DFT results

Bi4Nb10TcTeO36 (P1) was studied in DFT (r2SCAN), where its cell volume V equals 673.9 Å³ and its number of formula units Z equals 1.

intermetallic FePd (Pm-3m) was studied in EAM (force field) (remark: not the ground state), where its cell volume (Z = 1) equals 26.29 Å³ and its volume per atom equals 13.15 Å³.